Simulation summary

r²SCAN with HSE06's shift predicts that amorphous Si0.73H0.27 (1.914 g/cc) (remark: a learned potential made the glass; this method failed a lab check: refractive index) has a RI at 633 nm of 3.382.
r²SCAN with HSE06's shift predicts that amorphous Sn0.54Zn0.35In0.11O1.595 (remark: a learned potential made the glass) has a RI at 633 nm of 2.082.